First-principles data

* Cs2PdF6 (Fm-3m): r²SCAN vibrational entropy S_vib at T = 50 K 55.8 J/(mol K), vibrational entropy S_vib at T = 100 K 123.3 J/(mol K), vibrational entropy S_vib at T = 200 K 225.0 J/(mol K), vibrational entropy S_vib at T = 298 K 297.9 J/(mol K), vibrational entropy S_vib at T = 600 K 441.9 J/(mol K), vibrational entropy S_vib at T = 1000 K 553.5 J/(mol K)
* Ta2VN3 (P6_3/mmc): PBEsol+DMFT electronic heat capacity coefficient 8.148 mJ/(mol K²)
* GaAlSbAs (R3m): r2SCAN+rVV10, harmonic, at constant volume harmonic vibrational heat capacity at 298 K calculated with r2SCAN 91.6 J/(mol K)
* LiRuIn2 (Fm-3m): PBEsol+DMFT electronic heat capacity coefficient 5.436 mJ/(mol K²)
* In3GaN4 (Cm): PET-OMAD-S (machine-learned potential) direction-averaged CLTE at room temperature 4.138 ×10⁻⁶ K⁻¹, mode-averaged Grüneisen parameter at room temperature 0.772, constant-pressure heat capacity at room temperature 155.20 J/(mol K), S at 298.15 K 175.12 J/(mol K)
* B3 BeSe: r2SCAN, harmonic, at constant volume harmonic vibrational heat capacity at 298 K calculated with r2SCAN 39.4 J/(mol K)
* Na3DyCl6 (P21/c): r2SCAN+rVV10 constant-volume heat capacity (Cv, 50 K) 95 J/(mol K), constant-volume heat capacity (Cv, 100 K) 174 J/(mol K), constant-volume heat capacity (Cv, 200 K) 225 J/(mol K), constant-volume heat capacity (Cv, 298 K) 238 J/(mol K), constant-volume heat capacity (Cv, 600 K) 246 J/(mol K), constant-volume heat capacity (Cv, 1000 K) 248 J/(mol K)
* amorphous Ge0.15P0.15Te0.35Se0.35: r2SCAN+rVV10 (remark: a learned potential made the glass) vibrational entropy at room temperature 5.08 k_B per atom, ZPE 27.3 meV per atom